First-principles data

monoclinic NbCuSiSb (space group P2); r2SCAN+rVV10; net moment per formula unit 0.00 μB
cubic CoFe (space group Pm-3m); TM; net moment per formula unit 4.55 μB
LaThSiO4N (space group P21/c); DFT (r2SCAN); net moment per formula unit 0.00 μB
tetragonal Fe3Co2Ni (space group P4/mmm); DFT (r2SCAN); net moment per formula unit 13.17 μB
Ba2HfS4 (space group I4/mmm); r2SCAN+D3; net moment per formula unit 0.00 μB
Ir4PtNi (space group Pm); DFT-PBEsol; net moment per formula unit 0.35 μB
rhombohedral MnPtO3 (space group R-3); hybrid DFT (HSE06); net moment per formula unit 0.00 μB
Y8TaV7O32 (space group I-4); B3LYP; net moment per formula unit 0.00 μB
rhombohedral Ce2Fe12Co5 (space group R-3m); DFT (r2SCAN); net moment per formula unit 37.73 μB
monoclinic FePd3Au (space group C2/c); DFT-PBEsol; net moment per formula unit 3.91 μB
rhombohedral Co2MnFe3O8 (space group R-3m); PBE+U (remark: another spin order may be lower); net moment per formula unit 13.01 μB
Cs2ZnPb (space group Cmcm); r2SCAN+rVV10; net moment per formula unit 0.00 μB
orthorhombic WCoPt2 (space group Cmcm); optPBE-vdW; net moment per formula unit 0.43 μB
marcasite-type nickel diantimonide; r2SCAN+rVV10; net moment per formula unit 0.00 μB
orthorhombic PdFeCoNi (space group Pmm2); vdW-DF-cx (remark: another spin order may be lower); net moment per formula unit 5.36 μB
BaSn(BO3)2 (space group R-3); DFT (r2SCAN); net moment per formula unit 0.00 μB
monoclinic ThHfPt2 (space group P2_1/m); DFT (r2SCAN); net moment per formula unit 0.00 μB
monoclinic Na3Fe6O10 (space group Cm); r2SCAN+U (remark: the magnetic order is undecided); net moment per formula unit 3.45 μB
tetragonal SrMg2InGaN4 (space group P4_2/m); DFT (r2SCAN); net moment per formula unit 0.00 μB
monoclinic Rb(HF)F·H2O (space group Cc); r2SCAN+rVV10; net moment per formula unit 0.00 μB
tetragonal CrFe2ScN (space group P4/mmm); r2SCAN+SOC (remark: another spin order may be lower); net moment per formula unit 1.40 μB
tetragonal Fe3Ag3Au2 (space group P4/mmm); DFT (r2SCAN) (remark: the magnetic order is undecided); net moment per formula unit 0.00 μB
monoclinic CaMo2O7 (space group P2_1); hybrid DFT (HSE06); net moment per formula unit 0.00 μB
cubic Ra2YTaO6 (space group Fm-3m); DFT (r2SCAN); net moment per formula unit 0.00 μB